{"compound": "rocksalt niobium monocarbide", "space_group": "Fm-3m", "method": "r²SCAN with HSE06's edges", "Φ_Bn on GaN(10−10) (r2SCAN, HSE06 band edges) [eV]": 1.25, "r2SCAN hole SBH in contact with GaN(10−10) using band edges from HSE06 [eV]": 1.95}